Computed values

Cu$_{7}$Ag [C2/m] was studied in r2SCAN, where its energy above hull (E$_{hull}$) equals 58 meV atom⁻¹, its cohesive energy equals 3.71 eV atom⁻¹, its DOS(E$_{F}$) equals 0.28 per eV per atom, its γ$_{band}$ equals 5.36 mJ/(mol K²) and its crystal density equals 9.39 g/cm3.
Within r2SCAN+rVV10, La$_{6}$SiSe$_{3}$S$_{2}$ [C2/m] is found to have an energy above hull (E$_{hull}$) of 18 meV atom⁻¹, a cohesive energy of 5.82 eV atom⁻¹, a DOS(E$_{F}$) of 0.41 per eV per atom, a γ$_{band}$ of 11.5 mJ/(mol K²) and a crystal density of 5.83 g/cm3.